Calculated properties

Task: estimate the DFT-r2SCAN result for tetragonal Fe2IrZn intermetallic (P4/mmm).
Answer: μ_Fe 3.05 Bohr magnetons, μ_Ir 0.56 Bohr magnetons and μ_Zn -0.05 Bohr magnetons

Q: What does r2SCAN+rVV10 give for rhombohedral Tl2HgPaI6 (thallium mercury protactinium iodide) (R3)?
A: The μ_Pa is 1.03 Bohr magnetons.